MoTi2ZrGe2 (P4mm, No. 99) was studied in HISS, where its DOS within ~0.2 eV of EF equals 0.425 states/eV per atom.
Within OFR2, ordered In0.75Ga0.25P0.25Sb0.75 (R3m, No. 160) (under 1.5 GPa pressure) is found to have a DOS within ~0.2 eV of EF of 0.036 states/eV per atom.